* CaOSZn [Cmc21]: DFT (r2SCAN) main component V_zz of the EFG tensor at S -4.31 ×10²¹ V/m², S-site field-gradient asymmetry parameter 0.61, absolute value of the nuclear quadrupole coupling constant of sulfur 7.23 MHz, maximum sulfur nuclear quadrupole resonance (NQR) frequency 3.83 MHz